Computed values

r2SCAN meta-GGA predicts that Fe2Rh5Zn (I4/mmm, No. 139) (remark: metallic, and in good metals electrons carry most of the heat) has a Pugh's ratio B/G of 2.55, a longitudinal elastic wave velocity (vl) of 5.57 km/s, a transverse wave speed cT of 2.82 km/s, an average elastic wave velocity vm of 3.17 km/s, a Debye temperature of 396 K and a minimum lattice thermal conductivity of 1.1 W m⁻¹ K⁻¹.